{"compound": "monolayer tungsten disulfide stacked on monolayer gallium selenide", "method": "r2SCAN+rVV10", "interlayer binding energy [meV Å⁻²]": 14.8, "interlayer spacing [Å]": 3.52, "dipole-induced potential step at the interface [eV]": 0.0493}